[PBEsol+DMFT] NiTi₃S₆ [R-3], (0001) in-plane biaxial strain of -0.8%: linear specific heat coefficient γ = 11.58 mJ/(mol K²) [lab value: unstrained Ni0.3333TiS2 (alloy): Sommerfeld coefficient = 10 mJ/(mol K²)]
[PBEsol+DMFT] Ni₃Sb₂ [Ibam]: linear specific heat coefficient γ = 6.785 mJ/(mol K²)
[DFT-r2SCAN] AlGaAu [P4₂/mmc]: ΔE_hull = 16 meV/atom, E_coh per atom = 3.62 eV atom⁻¹, DOS at EF = 0.29 per eV per atom, band-structure Sommerfeld coefficient γ_band = 2.04 mJ/(mol K²), calculated density = 8.89 g/cm³, E_form (SOC) = -0.378 eV atom⁻¹
[DFT-r2SCAN] CaAu2Ge2 [I4/mmm]: heat capacity at 50 K and constant volume = 62.0 J/(mol K), heat capacity at 100 K and constant volume = 97.5 J/(mol K), heat capacity at 200 K and constant volume = 116.5 J/(mol K), heat capacity at 298 K and constant volume = 121.0 J/(mol K), heat capacity at 600 K and constant volume = 123.5 J/(mol K), heat capacity at 1000 K and constant volume = 124.5 J/(mol K)
[DFT-r2SCAN] Sn₂PdSrGe [I4mm]: ΔE_hull = 0.0 meV/atom, E_coh per atom = 3.84 eV atom⁻¹, DOS at EF = 0.30 per eV per atom, band-structure Sommerfeld coefficient γ_band = 3.55 mJ/(mol K²), calculated density = 6.90 g/cm³, E_form (SOC) = -0.581 eV atom⁻¹
[DFT-PBEsol] PdAu [P-6m2]: entropy at 298.15 K = 82.60 J/(mol K)
[DFT-r2SCAN] CuGd₂O₄ [Cmce]: S_vib(50 K) = 12.6 J/(mol K), S_vib(100 K) = 44.1 J/(mol K), S_vib(200 K) = 108.5 J/(mol K), S_vib(298 K) = 161.7 J/(mol K), S_vib(600 K) = 271.6 J/(mol K), S_vib(1000 K) = 357.7 J/(mol K)
[DFT-r2SCAN] In₃Ag₂IrMg₃ [P-62m]: ΔE_hull = 34 meV/atom, E_coh per atom = 3.02 eV atom⁻¹, DOS at EF = 0.29 per eV per atom, band-structure Sommerfeld coefficient γ_band = 6.03 mJ/(mol K²), calculated density = 7.87 g/cm³, E_form (SOC) = -0.216 eV atom⁻¹
[DFT-r2SCAN] AgPtZrMg [F-43m]: lowest q = 0 optical phonon frequency ν_opt (minus sign if imaginary) = 71.99 cm-1, mean linear expansion coefficient α at 300 K = 11.80 ppm/K, overall Grueneisen parameter (T = 300 K) = 2.079, heat capacity at 300 K under constant pressure = 99.00 J/(mol K), entropy at 298.15 K = 160.84 J/(mol K)
[PBEsol+DMFT] FeRu₂V₃ [P4/mmm], at a pressure of 12 GPa: linear specific heat coefficient γ = 33.432 mJ/(mol K²)
[PET-OMAD-S (machine-learned potential)] Ru2AlSn [P4/mmm]: mean linear expansion coefficient α at 300 K = 9.207 ppm/K, overall Grueneisen parameter (T = 300 K) = 2.107, heat capacity at 300 K under constant pressure = 94.00 J/(mol K), entropy at 298.15 K = 117.12 J/(mol K)
[DFT-r2SCAN] SnAl₄Cu₁₅ [P4/mmm]: ΔE_hull = 31 meV/atom, E_coh per atom = 3.93 eV atom⁻¹, DOS at EF = 0.26 per eV per atom, band-structure Sommerfeld coefficient γ_band = 12.2 mJ/(mol K²), calculated density = 7.86 g/cm³, E_form (SOC) = -0.132 eV atom⁻¹
[DFT-r2SCAN] AgPtNb₆ [Pm-3]: ΔE_hull = 108 meV/atom, E_coh per atom = 6.03 eV atom⁻¹, DOS at EF = 1.15 per eV per atom, band-structure Sommerfeld coefficient γ_band = 21.68 mJ/(mol K²), calculated density = 10.18 g/cm³, E_form (SOC) = -0.147 eV atom⁻¹
[DFT-r2SCAN] PtKGe₂ [Cmcm]: ΔE_hull = 16 meV/atom, E_coh per atom = 3.96 eV atom⁻¹, DOS at EF = 0.34 per eV per atom, band-structure Sommerfeld coefficient γ_band = 3.24 mJ/(mol K²), calculated density = 6.75 g/cm³, E_form (SOC) = -0.373 eV atom⁻¹
[PBEsol+DMFT] (10-10) Nb₂TiC surface [P6₃/mmc], film thickness 8.0 Å: linear specific heat coefficient γ = 19.240 mJ/(mol K²)
[PBEsol+DMFT] (10-11) Ni₂PdCo₂ surface [R-3m], film thickness 4.4 Å: linear specific heat coefficient γ = 104.25 mJ/(mol K²)